| Compound | Space group | Method | Remark | Result |
|---|---|---|---|---|
| GaLaOS2 | #29 | r²SCAN | - | cell volume 403.8 Å³; number of formula units Z 4 |
| OsLaSbO6 | #149 | optPBE-vdW | - | unit-cell volume (9 atoms) 130.3 Å³ |
| ordered KSnTe0.5Se2.5 | #1 | GGA-PBEsol | doubtful: it relaxed to a cell whose proportions differ from the given one's by over 8% | unit cell volume 326.0 Å³; number of atoms in the cell 10 |
| Ga4Ba5Se10 | #42 | r²SCAN | - | unit cell volume (Z = 4) 2207 Å³; volume per atom 29.04 Å³ |
| NbTaSnSO5 | #8 | r²SCAN | - | volume of the unit cell (Z = 2) 300.0 Å³; volume per atom 16.67 Å³ |
| AlCo3W2 | #65 | GGA-PBEsol | - | unit-cell volume 147.3 Å³; number of formula units Z 2; volume per atom 12.27 Å³ |
| ordered Hf0.5Ti1.5SiC3 | #156 | r2SCAN-L | - | volume of the conventional unit cell (12 atoms) 151.6 Å³; volume per atom 12.64 Å³ |
| Re2ZrHfSi2 | #38 | PET-OMAD-S (machine-learned potential) | - | volume of the unit cell 561.8 Å³; number of formula units Z 6 |
| GaInTe2 | #23 | r2SCAN+SOC | - | unit cell volume 497.1 Å³; number of formula units Z 4 |
| CdSr3F8 | #221 | revPBE+D3(BJ) | - | unit cell volume 192.5 Å³; number of formula units Z 1 |
| lead germanate (Pb5Ge3O11) | #143 | BLYP | - | cell volume 1097 Å³; number of atoms in the cell 57 |
| AgSbSe | #62 | PET-OMAD-S (machine-learned potential) | - | volume of the unit cell 340.9 Å³; number of atoms in the cell 12 |